Simulation summary

crystal, space group, functional, zz component of the Rb electric-field-gradient tensor in its principal axis system [×10²¹ V/m²], EFG asymmetry parameter η at the Rb site, absolute value of the nuclear quadrupole coupling constant of rubidium [MHz], highest-frequency Rb NQR line [MHz]
rubidium sodium beryllium oxide RbNa5Be8O11, P-1, r²SCAN, 6.93, 0.49, 22.4, 11.6